Calculated properties

monoclinic Cr2TiSe4 (#8) | r2SCAN | density of electronic states at εF: 0.25 per eV per atom
Pd9Ga2Sb (P4/mmm) | r2SCAN | density of electronic states at εF: 0.67 per eV per atom
monoclinic Ba6S5F (#12) | r2SCAN+rVV10 | density of electronic states at εF: 0.23 per eV per atom
tetragonal La2FeZnN (#123) | r2SCAN | density of electronic states at εF: 0.36 per eV per atom
ScIrSi (P-62m) | r2SCAN | density of electronic states at εF: 0.26 per eV per atom
Ti4Rh5Al (P4/mmm) | r2SCAN | density of electronic states at εF: 1.01 per eV per atom
rhombohedral Sc3Fe8Al (#160) | r2SCAN | density of electronic states at εF: 0.56 per eV per atom
monoclinic Ca2Ir2Zn3In (#8) | r2SCAN | density of electronic states at εF: 0.39 per eV per atom
Y2Pt4GeSi3 (P-4m2) | r2SCAN | density of electronic states at εF: 0.43 per eV per atom
Ba2MgAu (Amm2) | r2SCAN | density of electronic states at εF: 0.75 per eV per atom
cubic ScHfFe2 (#225) | r2SCAN | density of electronic states at εF: 1.15 per eV per atom
Zr3Ru3Ge2B (P-62m) | r2SCAN | density of electronic states at εF: 0.35 per eV per atom
ScZr3Fe (Pnma) | r2SCAN | density of electronic states at εF: 0.89 per eV per atom
hexagonal Hf3PtAu2Zn3 (#189) | r2SCAN | density of electronic states at εF: 0.57 per eV per atom
tetragonal Sr5AuZn4 (#123) | r2SCAN | density of electronic states at εF: 0.68 per eV per atom
HfTaNb2C4 (P2/m) | r2SCAN | density of electronic states at εF: 0.33 per eV per atom